First-principles data

r2SCAN shifted to the HSE06 gap run on Mg1 O6 Te1 Zn2 (space group C2/c, #15) finished: photon energy at which the direct absorption coefficient reaches 1 μm⁻¹ = 3.91 eV, computed E_onset − Eg = 0.28 eV, photon energy at which the direct absorption coefficient reaches 10 μm⁻¹ = 4.83 eV, α at 589 nm (direct transitions only) = 0.00 per μm, theoretical maximum power conversion efficiency of a 0.5 μm thick solar cell from direct absorption = 0.1 %
DFT-r2SCAN run on Cu3 Fe1 S4 (space group I-42m, #121) finished: slope of ln(magnetic moment) vs. ln(volume) = 0.91, incompressibility K = 85.4 GPa
DFT-r2SCAN run on rutile-type ruthenium dioxide, +2% equibiaxial strain in (110) finished: strain along the (110) plane normal = -0.936 %
r2SCAN+rVV10 run on C26H18F8N4O8 (space group P-1, #2) finished: number of 2p electrons per carbon atom in filled states = 2.4, barycentre of the filled part of the C 2p band referenced to the valence band edge Ev = -5.20 eV, number of 1s electrons per hydrogen atom in filled states = 0.6, barycentre of the filled part of the H 1s band referenced to the valence band edge Ev = -5.98 eV, number of 2p electrons per oxygen atom in filled states = 4.7, barycentre of the filled part of the O 2p band referenced to the valence band edge Ev = -2.98 eV
r2SCAN+rVV10 with HSE06 band edges run on Hg1 Mg1 Se2 (space group P3m1, #156), Se_Hg center (remark: further charges may be stable) finished: ZPL of the conduction-band-to-defect transition (initial charge state +1) = 0.67 eV, structural relaxation energy after a defect of charge +1 captures an electron = 0.46 eV, ⟨ħω⟩ (e⁻ capture, initial q = +1) = 20 meV, HR factor S, lower limit (e⁻ capture, charge state +1) = 23.0, configuration-coordinate crossing-point barrier for electron capture by the +1 charge state = 0.02 eV
DFT-r2SCAN run on Ir2HfIn (space group I4/mmm) finished: quadrupole asymmetry parameter for hafnium = 0.00, Vzz(In) = 1.19 ×10²¹ V/m², quadrupole asymmetry parameter for indium = 0.00
DFT-r2SCAN run on CaLaNpO6 (space group P-31c) finished: energy above the hull (EAH) = 74 meV/atom, E_coh per atom = 6.21 eV per atom, calculated density = 6.02 g/cm^3, formation energy with SOC = -3.208 eV per atom
DFT-r2SCAN run on C1 Cd1 Ti2 (space group R-3m, #166) finished: average volume per atom = 14.9 Å3/atom
r2SCAN+rVV10 shifted to the HSE06 gap run on At3 Cl3 Zr2 (space group Amm2, #38) finished: photon energy at which the direct absorption coefficient reaches 10 μm⁻¹ = 0.87 eV, theoretical maximum power conversion efficiency of a 0.5 μm thick solar cell from direct absorption = 21.6 %
DFT-PBEsol run on Ga4 In2 P1 Sb5 (space group P3m1, #156) finished: formation energy = -0.08 eV per atom
r2SCAN+rVV10 shifted to the HSE06 gap run on C18H8F16I2N4 (space group P-1, #2) finished: RI (long-wavelength limit) = 1.72, high-frequency dielectric constant ε∞ = 2.95, optical constant n at 589 nm = 1.77, optical birefringence (λ → ∞) = 0.409, optical birefringence at 589 nm = 0.483, Abbe value = 17
r2SCAN with HSE06 band edges run on calcium tungstate (space group I4_1/a, #88), Ca_i center, in the growth limit that most favours this defect (remark: further charges may be stable) finished: defect formation energy at the valence band maximum (q = +2) = -3.39 eV, defect formation energy at the valence band maximum (q = +1) = 0.48 eV, defect formation energy at the valence band maximum (q = 0) = 5.03 eV
r2SCAN with the coupling to phonons run on Au3 Be4 Pd1 (space group Im-3m, #229) finished: γ (r2SCAN) = 8.06 mJ/(mol K²)
DFT-r2SCAN run on GaPS2Se2 (space group P1) finished: bulk elastic modulus = 25 GPa
DFT-r2SCAN run on N1 Rh2 Zr4 (space group Fd-3m, #227) (remark: has imaginary modes) finished: minimum phonon frequency (negative if imaginary) = -27 cm-1, max. phonon frequency = 478 cm-1
r2SCAN+rVV10 with HSE06 band edges run on hexagonal La(0001) deposited on trigonal SrMg2Sb2(0001) (remark: this method failed a lab check: a barrier's change between two metals on one substrate) finished: barrier height ΦBn = 0.344 eV, barrier height ΦBp = 0.951 eV
DFT-HSE06 run on Au1 Cu2 In1 (space group I-4m2, #119), Pt_Au center, on 1 of 9 sublattice sites finished: density of states within about 0.4 eV of the Fermi energy = 0.250 states/eV per atom
DFT-r2SCAN run on Ga2 Gd4 O9 (space group P2_1/c, #14) finished: average QTAIM atomic volume of Gd = 14.8 Å³, average QTAIM atomic volume of Ga = 9.6 Å³, average QTAIM atomic volume of O = 15.4 Å³
DFT-HSE06 run on Pd6 Sb1 Sc1 (space group P4/mmm, #123) finished: computed band gap including spin-orbit coupling = 0.00 eV
B3LYP run on Pb3BiV3O12 (space group Cc), on the r2SCAN structure finished: computed electronic band gap = 4.09 eV
DFT-r2SCAN run on cadmium diarsenide (space group I4_122, #98), -2.4% strain along the [110] axis, no transverse cell relaxation finished: elastic strain energy = 4.233 meV/atom, applied uniaxial stress (σ > 0 for tension) = -2.051 GPa
r2SCAN+SOC run on MgAgAs-type ErPtSb, p-type carriers (remark: The undoped crystal's own electrons and holes change the coefficient by 10 μV/K or more up to 10¹⁸ per cm³ at 300 K, up to 10¹⁹ at 600 K and up to 10¹⁹ at 900 K, and the second set's often at heavier doping and lower temperature too. Those values hang on the gap, and on giving electrons and holes the same relaxation time. In the DFT code and without spin-orbit coupling, HSE06 gives these bands a gap of 0.67 eV) finished: Seebeck coefficient (1e+18 cm⁻³ doping, 600 K) = 58 uV/K, Seebeck coefficient (1e+19 cm⁻³ doping, 600 K) = 234 uV/K, Seebeck coefficient (1e+20 cm⁻³ doping, 600 K) = 107 uV/K
r2SCAN+SOC run on Co3 Hf2 Mn1 (space group P6_3/mmc, #194) finished: spin contribution to the magnetization = 0.69 T
r2SCAN with HSE06 band edges run on hafnium oxysulfide (space group P2_13, #198), Dy_Hf center, in the growth limit that most favours this defect (remark: further charges may be stable) finished: defect formation energy at the valence band maximum (q = 0) = 1.98 eV, defect formation energy at the valence band maximum (q = -1) = 2.27 eV
r2SCAN shifted to the HSE06 gap run on Ag2 Ge1 S3 Se1 Sr1 (space group P1, #1) finished: computed E_onset − Eg = 1.36 eV, photon energy at which the direct absorption coefficient reaches 10 μm⁻¹ = 3.27 eV, α at 589 nm (direct transitions only) = 0.28 per μm, theoretical maximum power conversion efficiency of a 0.5 μm thick solar cell from direct absorption = 8.0 %
HSEsol run on Be2 Te3 Zn1 (space group Cc, #9) finished: net magnetization = 0.00 μB per atom
r2SCAN+rVV10 run on Ca3 Pd2 Sb4 (space group C2/m, #12) finished: reflectance (λ = 450 nm) = 44 %, reflectance (λ = 550 nm) = 43 %, reflectance (λ = 633 nm) = 50 %, reflectance (λ = 650 nm) = 51 %
DFT-r2SCAN run on ZnPt(CN)4 (space group P42/mcm) finished: strongest IR peak position = 2236 cm-1, intensity of the strongest IR band = 1096 km/mol, sum of infrared (IR) band intensities = 2553 km/mol, maximum polar-mode LO frequency ωLO = 2257 cm-1
DFT-r2SCAN run on Ag1 Cu3 (space group C2/m, #12) finished: stiffness coefficient c44 = 71.6 GPa, stiffness coefficient c55 = 39.7 GPa, stiffness coefficient c66 = 65.6 GPa, stiffness coefficient c15 = -22.3 GPa, stiffness coefficient c25 = 0.1 GPa, stiffness coefficient c35 = 20.5 GPa
DFT-r2SCAN run on Co4 Zn8 Zr1 (space group I4/mmm, #139) finished: density of states at the Fermi level = 0.50 per eV per atom
r2SCAN+rVV10 run on Ba2Pd3AgSb4 (space group P-4m2) finished: G-modulus = 28.4 GPa, Young's modulus (Y) = 76.0 GPa, Poisson coefficient = 0.34, calculated density = 8.00 g/cm^3, incompressibility K = 77.3 GPa, elastic anisotropy (universal index) = 0.10
DFT-r2SCAN run on Cr1 Ir2 Ru1 (space group Pmm2, #25) finished: magnitude of the Ru quadrupole coupling constant = 24.9 MHz, highest Ru NQR frequency = 7.08 MHz